Simulation summary

Calculations on orthorhombic FeCo3Zn2 (Cmmm, #65) with r2SCAN meta-GGA yield an E above hull of 111 meV per atom, a cohesive energy of 3.63 eV per atom, an electronic density of states at the Fermi level N(EF) of 0.63 per eV per atom, a bare Sommerfeld coefficient of 8.94 mJ/(mol K²) and a density of 8.64 g cm⁻³.
Calculations on tetragonal TiZnGa2 (P4/mmm, #123) with r2SCAN meta-GGA yield an E above hull of 0.0 meV per atom, a cohesive energy of 3.37 eV per atom, an electronic density of states at the Fermi level N(EF) of 0.26 per eV per atom, a bare Sommerfeld coefficient of 2.48 mJ/(mol K²) and a density of 7.07 g cm⁻³.
With r2SCAN meta-GGA, we obtain for orthorhombic Cr2CoRu (Pmmm, #47) an E above hull of 159 meV per atom, a cohesive energy of 4.34 eV per atom, an electronic density of states at the Fermi level N(EF) of 1.24 per eV per atom, a bare Sommerfeld coefficient of 11.68 mJ/(mol K²) and a density of 8.56 g cm⁻³.
With r2SCAN meta-GGA, we obtain for orthorhombic PdPt4 (Immm, #71) an E above hull of 6 meV per atom, a cohesive energy of 5.38 eV per atom, an electronic density of states at the Fermi level N(EF) of 1.60 per eV per atom, a bare Sommerfeld coefficient of 18.85 mJ/(mol K²) and a density of 19.35 g cm⁻³.
With r2SCAN meta-GGA, we obtain for tetragonal ordered Ni7Ge0.5Si0.5 (P4/mmm, #123) an E above hull of 39 meV per atom, a cohesive energy of 4.74 eV per atom, an electronic density of states at the Fermi level N(EF) of 1.26 per eV per atom, a bare Sommerfeld coefficient of 23.84 mJ/(mol K²) and a density of 8.98 g cm⁻³.
Calculations on orthorhombic Sr2Ni2Ir (Immm, #71) with r2SCAN meta-GGA yield an E above hull of 46 meV per atom, a cohesive energy of 4.13 eV per atom, an electronic density of states at the Fermi level N(EF) of 0.57 per eV per atom, a bare Sommerfeld coefficient of 6.70 mJ/(mol K²), a density of 7.71 g cm⁻³ and an E_form (SOC) of -0.121 eV per atom.
With r2SCAN meta-GGA, we obtain for rhombohedral V3Mo3Si2 (R32, #155) an E above hull of 0.0 meV per atom, a cohesive energy of 5.54 eV per atom, an electronic density of states at the Fermi level N(EF) of 0.38 per eV per atom, a bare Sommerfeld coefficient of 7.12 mJ/(mol K²) and a density of 7.58 g cm⁻³.
With r2SCAN meta-GGA, we obtain for orthorhombic La4Ni3Cu (Pmm2, #25) an E above hull of 9 meV per atom, a cohesive energy of 4.43 eV per atom, an electronic density of states at the Fermi level N(EF) of 0.90 per eV per atom, a bare Sommerfeld coefficient of 16.88 mJ/(mol K²) and a density of 7.08 g cm⁻³.
With r2SCAN meta-GGA, we obtain for tetragonal Fe4Rh5Pt (P4/mmm, #123) an E above hull of 41 meV per atom, a cohesive energy of 5.34 eV per atom, an electronic density of states at the Fermi level N(EF) of 0.54 per eV per atom, a bare Sommerfeld coefficient of 12.7 mJ/(mol K²), a density of 11.29 g cm⁻³ and an E_form (SOC) of -0.180 eV per atom.
Calculations on tetragonal Ti8RhCu3 (P4/mmm, #123) with r2SCAN meta-GGA yield an E above hull of 11 meV per atom, a cohesive energy of 4.79 eV per atom, an electronic density of states at the Fermi level N(EF) of 0.42 per eV per atom, a bare Sommerfeld coefficient of 12.0 mJ/(mol K²) and a density of 6.13 g cm⁻³.
Calculations on monoclinic La4IrGe (P21/m, #11) with r2SCAN meta-GGA yield an E above hull of 83 meV per atom, a cohesive energy of 5.12 eV per atom, an electronic density of states at the Fermi level N(EF) of 0.86 per eV per atom, a bare Sommerfeld coefficient of 12.18 mJ/(mol K²), a density of 7.36 g cm⁻³ and an E_form (SOC) of -0.664 eV per atom.
With r2SCAN meta-GGA, we obtain for ScMgPt4Si2 (Amm2) an E above hull of 24 meV per atom, a cohesive energy of 5.73 eV per atom, an electronic density of states at the Fermi level N(EF) of 0.28 per eV per atom, a bare Sommerfeld coefficient of 5.20 mJ/(mol K²), a density of 11.98 g cm⁻³ and an E_form (SOC) of -0.978 eV per atom.
With r2SCAN meta-GGA, we obtain for orthorhombic CaIrZnAl (Amm2, #38) an E above hull of 87 meV per atom, a cohesive energy of 4.14 eV per atom, an electronic density of states at the Fermi level N(EF) of 0.38 per eV per atom, a bare Sommerfeld coefficient of 3.60 mJ/(mol K²), a density of 6.87 g cm⁻³ and an E_form (SOC) of -0.561 eV per atom.
With r2SCAN meta-GGA, we obtain for monoclinic Sc4CSe2S (P2/m, #10) an E above hull of 8 meV per atom, a cohesive energy of 5.68 eV per atom, an electronic density of states at the Fermi level N(EF) of 0.34 per eV per atom, a bare Sommerfeld coefficient of 6.40 mJ/(mol K²) and a density of 4.47 g cm⁻³.
With r2SCAN meta-GGA, we obtain for hexagonal La3CoIn3Si2 (P-62m, #189) an E above hull of 106 meV per atom, a cohesive energy of 4.27 eV per atom, an electronic density of states at the Fermi level N(EF) of 0.30 per eV per atom, a bare Sommerfeld coefficient of 6.39 mJ/(mol K²) and a density of 6.74 g cm⁻³.
With r2SCAN meta-GGA, we obtain for tetragonal La2Pd4GeP3 (P-4m2, #115) an E above hull of 50 meV per atom, a cohesive energy of 4.86 eV per atom, an electronic density of states at the Fermi level N(EF) of 0.37 per eV per atom, a bare Sommerfeld coefficient of 8.7 mJ/(mol K²) and a density of 7.88 g cm⁻³.
Calculations on tetragonal Ta5Mo4Co (P4/mmm, #123) with r2SCAN meta-GGA yield an E above hull of 19 meV per atom, a cohesive energy of 6.88 eV per atom, an electronic density of states at the Fermi level N(EF) of 0.66 per eV per atom, a bare Sommerfeld coefficient of 15.6 mJ/(mol K²), a density of 13.78 g cm⁻³ and an E_form (SOC) of -0.190 eV per atom.
With r2SCAN meta-GGA, we obtain for hexagonal La5Ge3P (P63/mcm, #193) an E above hull of 91 meV per atom, a cohesive energy of 4.92 eV per atom, an electronic density of states at the Fermi level N(EF) of 0.05 per eV per atom, a bare Sommerfeld coefficient of 1.17 mJ/(mol K²) and a density of 5.95 g cm⁻³.
Calculations on YTe (P4/nmm) with r²SCAN+rVV10 yield an E above hull of 24 meV per atom, a cohesive energy of 4.98 eV per atom, an electronic density of states at the Fermi level N(EF) of 0.48 per eV per atom, a bare Sommerfeld coefficient of 2.28 mJ/(mol K²), a density of 6.24 g cm⁻³ and an E_form (SOC) of -1.545 eV per atom.
With r2SCAN meta-GGA, we obtain for cubic Sc12Co6Al (Im-3, #204) an E above hull of 55 meV per atom, a cohesive energy of 4.42 eV per atom, an electronic density of states at the Fermi level N(EF) of 0.68 per eV per atom, a bare Sommerfeld coefficient of 30.4 mJ/(mol K²) and a density of 4.25 g cm⁻³.
Calculations on orthorhombic MgAg3Au (Cmcm, #63) with r2SCAN meta-GGA yield an E above hull of 32 meV per atom, a cohesive energy of 2.96 eV per atom, an electronic density of states at the Fermi level N(EF) of 0.26 per eV per atom, a bare Sommerfeld coefficient of 3.00 mJ/(mol K²), a density of 10.45 g cm⁻³ and an E_form (SOC) of -0.214 eV per atom.
Calculations on TlCoMnSe3 (P21/m) with r2SCAN meta-GGA yield an E above hull of 46 meV per atom, a cohesive energy of 3.47 eV per atom, an electronic density of states at the Fermi level N(EF) of 0.16 per eV per atom, a bare Sommerfeld coefficient of 2.22 mJ/(mol K²), a density of 6.10 g cm⁻³ and an E_form (SOC) of -0.506 eV per atom.
With r2SCAN meta-GGA, we obtain for cubic Hf4Rh7Sn6 (Im-3m, #229) an E above hull of 142 meV per atom, a cohesive energy of 5.51 eV per atom, an electronic density of states at the Fermi level N(EF) of 0.41 per eV per atom, a bare Sommerfeld coefficient of 16.5 mJ/(mol K²), a density of 11.59 g cm⁻³ and an E_form (SOC) of -0.624 eV per atom.
With r2SCAN meta-GGA, we obtain for tetragonal NbPd6Ag (P4/mmm, #123) an E above hull of 0.0 meV per atom, a cohesive energy of 4.54 eV per atom, an electronic density of states at the Fermi level N(EF) of 0.62 per eV per atom, a bare Sommerfeld coefficient of 11.60 mJ/(mol K²) and a density of 11.33 g cm⁻³.
With r2SCAN meta-GGA, we obtain for Zr2Rh3In (P-3m1) an E above hull of 44 meV per atom, a cohesive energy of 5.83 eV per atom, an electronic density of states at the Fermi level N(EF) of 0.86 per eV per atom, a bare Sommerfeld coefficient of 12.12 mJ/(mol K²) and a density of 9.70 g cm⁻³.
Calculations on hexagonal Zr6NiGa2 (P-62m, #189) with r2SCAN meta-GGA yield an E above hull of 11 meV per atom, a cohesive energy of 5.39 eV per atom, an electronic density of states at the Fermi level N(EF) of 1.07 per eV per atom, a bare Sommerfeld coefficient of 22.59 mJ/(mol K²) and a density of 6.90 g cm⁻³.
With r2SCAN meta-GGA, we obtain for orthorhombic Gd3Ru (Pnma, #62) an E above hull of 0.0 meV per atom, a cohesive energy of 4.82 eV per atom, an electronic density of states at the Fermi level N(EF) of 0.78 per eV per atom, a bare Sommerfeld coefficient of 7.32 mJ/(mol K²) and a density of 8.69 g cm⁻³.
Calculations on tetragonal SrZn3In (I4mm, #107) with r2SCAN meta-GGA yield an E above hull of 71 meV per atom, a cohesive energy of 2.01 eV per atom, an electronic density of states at the Fermi level N(EF) of 0.43 per eV per atom, a bare Sommerfeld coefficient of 5.00 mJ/(mol K²) and a density of 6.01 g cm⁻³.
Calculations on InGa (Pmmn) with r2SCAN meta-GGA yield an E above hull of 94 meV per atom, a cohesive energy of 2.52 eV per atom, an electronic density of states at the Fermi level N(EF) of 0.40 per eV per atom, a bare Sommerfeld coefficient of 1.88 mJ/(mol K²) and a density of 6.87 g cm⁻³.
With r2SCAN meta-GGA, we obtain for orthorhombic YMg6Zn6 (Immm, #71) an E above hull of 8 meV per atom, a cohesive energy of 1.97 eV per atom, an electronic density of states at the Fermi level N(EF) of 0.24 per eV per atom, a bare Sommerfeld coefficient of 7.3 mJ/(mol K²) and a density of 4.40 g cm⁻³.
Calculations on monoclinic Sr2MgIr2 (C2/c, #15) with r2SCAN meta-GGA yield an E above hull of 62 meV per atom, a cohesive energy of 4.19 eV per atom, an electronic density of states at the Fermi level N(EF) of 0.54 per eV per atom, a bare Sommerfeld coefficient of 6.35 mJ/(mol K²), a density of 7.98 g cm⁻³ and an E_form (SOC) of -0.267 eV per atom.
Calculations on Zr2Pd3 (I4/mmm) with r2SCAN meta-GGA yield an E above hull of 25 meV per atom, a cohesive energy of 5.47 eV per atom, an electronic density of states at the Fermi level N(EF) of 0.59 per eV per atom, a bare Sommerfeld coefficient of 6.95 mJ/(mol K²) and a density of 9.36 g cm⁻³.